DFT results

1. BaCa in P4/mmm: r2SCAN+D4 cell volume V 108.1 Å³, number of atoms in the cell 2